formula & symmetry & functional & remark & net magnetic moment [μB per formula unit] \\
\hline
KBCl4 & I41/a & r2SCAN+rVV10 & - & 0.00 \\
VAlO3 & R32 & PBE+U & other calculations of this phase find no net moment & 2.0 \\
LuRhH$_{3}$ & P4/nmm, no. 129 & r²SCAN & - & 0.00 \\
MnIn$_{15}$Te$_{7}$Se$_{16}$I & Cm, no. 8 & r2SCAN+rVV10 & the magnetic order is undecided & 5.00 \\
NiPtSi & P4/nmm, no. 129 & r²SCAN & - & 0.00 \\
Cu$_{8}$Ti$_{15}$SbO$_{40}$ & P1, no. 1 & HSE06 & - & 5.00 \\
KNb2O5 & Pnma & r²SCAN & - & 0.00 \\
YOBr$_{3}$ & Cmc2$_{1}$, no. 36 & r2SCAN+rVV10 & - & 0.00 \\
Y$_{2}$Co$_{12}$Si$_{7}$ & P-6, no. 174 & r²SCAN & - & 3.77 \\
BaRuPtO$_{6}$ & P312, no. 149 & HSE06 & - & 2.00 \\
Sc$_{4}$CoNi$_{2}$ & R-3m, no. 166 & r²SCAN & - & 0.00 \\
Y4RhGa & C2/c & r²SCAN & - & 0.00 \\
Zn$_{2}$GeP$_{2}$Se & I-4m2, no. 119 & r²SCAN & - & 0.00 \\
PtAu2MoO6 & Pbca & r²SCAN & - & 0.00 \\
CoPt4Zn & P4/mmm & r²SCAN & - & 2.71 \\
CeHg & Pm-3m, no. 221 & PBEsol & other calculations of this phase find no net moment & 1.27 \\
Lu4C3 & I-43d & r²SCAN & - & 0.00 \\
Co$_{2}$TiAg & Pmm2, no. 25 & PBEsol & another spin order may be lower & 1.20 \\
tetragonal Tc2GaAlSi2 & P4mm & r²SCAN & - & 0.00 \\
anti-CdI2-type Ta$_{2}$C & - & PBE & - & 0.00 \\
Zr8Sn4CN3 & P-3m1 & PBEsol & - & 0.00 \\
ZrMnPt$_{2}$ & I4/mmm, no. 139 & LDA & other calculations of this phase find no net moment & 3.46 \\
CsMo$_{3}$S$_{6}$ & P-62m, no. 189 & r2SCAN+rVV10 & the magnetic order is undecided & 0.97 \\
Cr$_{3}$Co$_{4}$Ge$_{2}$ & P-3m1, no. 164 & HISS & doubtful: the cell isn't fully relaxed; another spin order may be lower & 19.30 \\
Fe$_{3}$Ni$_{5}$ & Pmm2, no. 25 & PBE & another spin order may be lower & 11.00 \\
BaY$_{2}$TiO$_{6}$ & P2$_{1}$, no. 4 & r²SCAN & - & 0.00 \\
LiSc$_{2}$RuC$_{4}$ & Immm, no. 71 & r²SCAN & - & 0.00 \\
YMnFeGe$_{2}$ & I-4m2, no. 119 & PBEsol+SOC & doubtful: the result may owe much to the strain of another method's geometry; other calculations of this phase find no net moment & 4.01 \\
Fe$_{9}$MoO$_{16}$ & P3m1, no. 156 & r2SCAN+U & - & 14.00 \\
AgCoGaF$_{6}$ & P321, no. 150 & r²SCAN & another spin order may be lower & 3.00 \\
LaMn$_{2}$PN & Cmcm, no. 63 & r²SCAN & - & 0.00 \\
hexagonal HoCo3Cu2 & P6/mmm & r²SCAN & another spin order may be lower & 8.28 \\